Computed values

When hexagonal Zn4TeCl6 (P6_3mc) is calculated with HSE, the theoretical energy gap is 4.6 eV.